Computed values

Calculations on KCu4P3O12 (space group P-1, #2) with r²SCAN yield a cell volume V of 474.8 Å³, a number of atoms in the cell of 40 and a volume per atom of 11.87 Å³. Calculations on zinc-blende Sn0.5Ge0.5 with TM yield a cell volume V (8 atoms) of 225.3 Å³. Calculations on Al2Ga4Sb3P3 (space group P3m1, #156) with HSE yield a cell volume V (Z = 1) of 295.5 Å³ and a volume per atom of 24.63 Å³. With r²SCAN, we obtain for Ni a cell volume V of 42.08 Å³ and a number of atoms in the cell of 4. With r²SCAN, we obtain for NbTaN2 (space group P-3m1, #164) a cell volume V of 129.8 Å³ and a number of formula units Z of 3. Calculations on CuPdBa (space group P-6m2, #187) with r²SCAN+rVV10 yield a cell volume V of 73.62 Å³ and a number of formula units Z of 1. Calculations on YLuH2O2S2 (space group Pm) with SevenNet-l3i5 (machine-learned potential) yield a cell volume V (Z = 1) of 122.1 Å³. Calculations on TaRh2Al (space group P4/mmm) with r²SCAN yield a cell volume V of 57.61 Å³, a number of formula units Z of 1 and a volume per atom of 14.40 Å³. With r²SCAN, we obtain for Pt4MgScSi2 (space group Amm2, #38) a cell volume V (Z = 2) of 251.0 Å³. Calculations on AlZnPt2 (space group P4/mmm, #123) with r²SCAN yield a cell volume V of 56.90 Å³, a number of atoms in the cell of 4 and a volume per atom of 14.22 Å³. With r²SCAN+U+rVV10, we obtain for SnCoO4 (space group P-1, #2) a cell volume V of 247.0 Å³ and a number of formula units Z of 4. With r²SCAN, we obtain for Sn2HfGeO8 (space group Imm2, #44) a cell volume V (24 atoms) of 276.5 Å³ and a volume per atom of 11.52 Å³. With r²SCAN, we obtain for CaSiH (space group Cmcm) a cell volume V (Z = 4) of 202.3 Å³. Calculations on Y4SbTe3 (space group Pm-3m, #221) with r²SCAN+rVV10 yield a cell volume V of 232.7 Å³ and a number of formula units Z of 1. Calculations on Cu2YMg (space group Fm-3m, #225) with r²SCAN yield a cell volume V (16 atoms) of 289.8 Å³ and a volume per atom of 18.11 Å³. With r²SCAN, we obtain for CdZr2N (space group P6_3/mmc, #194) a cell volume V of 140.4 Å³ and a number of formula units Z of 2. Calculations on Al4PAs3 (space group P-43m, #215) with rSCAN yield a cell volume V of 178.0 Å³, a number of formula units Z of 1 and a volume per atom of 22.26 Å³. With GGA-PBEsol, we obtain for CaGeSe2 (space group R-3m, #166) a cell volume V (hexagonal axes) of 285.0 Å³ and a number of formula units Z of 3. Calculations on SrS3 (space group Aea2, #41) with r²SCAN yield a cell volume V (16 atoms) of 403.2 Å³. With r²SCAN+rVV10, we obtain for CdCaSi2O6 (space group C2/c, #15) a cell volume V of 481.4 Å³, a number of atoms in the cell of 40 and a volume per atom of 12.03 Å³. With r²SCAN, we obtain for ZnMg2Ba (space group R3m, #160) a cell volume V (hexagonal axes) of 376.4 Å³, a number of atoms in the cell of 12 and a volume per atom of 31.36 Å³. Calculations on GaKCs2H6 (space group Fm-3m, #225) with r²SCAN yield a cell volume V (Z = 4) of 692.0 Å³. Calculations on RbNaTcBr6 (space group P-31c) with r²SCAN+rVV10 yield a cell volume V of 623.9 Å³, a number of atoms in the cell of 18 and a volume per atom of 34.66 Å³. Calculations on AlMg2Zn3Y3La3 (space group Imm2, #44) with r²SCAN yield a cell volume V of 633.3 Å³ and a number of atoms in the cell of 24.